Simulation summary

Calculations on zinc nickel oxide (ZnNiO2) (R-3m) (transition: Néel) with r2SCAN+U fit to orders yield a θCW (fit to energies of magnetic configurations) of 0.0 K.